{"compound": "InCu2Yb2", "space_group": "P4/mbm", "method": "r2SCAN", "shear modulus G [GPa]": 25.5, "E [GPa]": 67.2, "transverse contraction ratio": 0.32, "ρ_calc [g cm⁻³]": 9.32, "bulk modulus −V(∂P/∂V) [GPa]": 60.7, "Ranganathan–Ostoja-Starzewski anisotropy index": 1.8}
{"compound": "In2CoSc", "space_group": "Cmcm", "method": "r2SCAN", "abs(C_Q) for Co [MHz]": 47.4, "Co NQR frequency ν_NQR (highest line) [MHz]": 10.0, "principal EFG component V_zz at the In site [×10²¹ V/m²]": -11.4, "EFG asymmetry (In)": 0.27, "abs(C_Q) for In [MHz]": 212, "In NQR frequency ν_NQR (highest line) [MHz]": 35.1}
{"compound": "melt-quenched amorphous Hf12.5Al25O62.5", "system": "Zr_Hf, mean over sites", "method": "HSE06", "remark": "this method failed its lab check; a learned potential made the glass; the carrier often lies away from the defect", "(0/+) level relative to the valence band maximum [eV]": 0.79, "(0/+) level's depth below the conduction band minimum [eV]": 4.94}
{"compound": "Ga2AgSc", "space_group": "P4/mmm", "method": "r2SCAN", "ħω_p (intraband, unscreened) [eV]": 6.31, "unscreened plasma energy (minimum over polarisation directions) [eV]": 5.94, "lowest-energy plasmon [eV]": 13.67, "LSPR quality factor −ε′/ε″ (λ = 633 nm)": 0.27, "α_s (opaque sample) [%]": 36, "VLT (10 nm film) [%]": 23}
{"compound": "Pd3Sn2", "space_group": "Ibam", "method": "r2SCAN", "4d orbital population per Pd atom (occupied states)": 9.4, "occupied Pd 4d band center relative to the Fermi level [eV]": -3.08, "5s orbital population per Sn atom (occupied states)": 1.5, "occupied Sn 5s band center relative to the Fermi level [eV]": -7.38, "5p orbital population per Sn atom (occupied states)": 2.4, "occupied Sn 5p band center relative to the Fermi level [eV]": -3.44}
{"compound": "Ni3TiSn2P6O24", "space_group": "R3", "method": "r²SCAN+U", "VB effective density of states at 300 K [cm^-3]": 4.2e+20, "VB1–VB2 splitting in the spin channel of the VBM [eV]": 0.00, "energy distance to the opposite-spin VBM [eV]": 0.10}
{"compound": "GeSb2Te4", "space_group": "R3m", "method": "r²SCAN+SOC", "remark": "The undoped crystal's own electrons and holes change the coefficient by 10 μV/K or more up to 10¹⁹ per cm³ at 300 K, up to 10²⁰ at 600 K and up to 10²⁰ at 900 K, and the second set's often at heavier doping and lower temperature too. Those values hang on the overlap, and on giving electrons and holes the same relaxation time. r2SCAN can close a real gap. HSE06 gives these bands no gap", "Seebeck coefficient α at 300 K without doping [μV/K]": 46, "Seebeck coefficient α at 600 K without doping [μV/K]": 42, "Seebeck coefficient α at 900 K without doping [μV/K]": 25}
{"compound": "CuSi2P3", "space_group": "Imm2", "method": "r2SCAN", "remark": "may be too low, without LO-TO splitting", "max. phonon frequency [cm^-1]": 528}